Computed values

Compound	Space group	Functional	Volume per atom [Å³/atom]
Co2TaAl	P4/mmm	r2SCAN	12.6